Computed values

cubic Rb₂NaCrF₆ (Fm-3m, No. 225)
functional: r2SCAN meta-GGA
density ρ: 4.05 g cm⁻³
energy relative to the most stable decomposition products: -59 meV per atom
E_coh per atom: 4.30 eV atom⁻¹

hexagonal HfAlB₄ (P6/mmm, No. 191)
functional: r2SCAN meta-GGA
density ρ: 7.48 g cm⁻³
energy relative to the most stable decomposition products: 91 meV per atom
E_coh per atom: 6.26 eV atom⁻¹
N(EF): 0.21 per eV per atom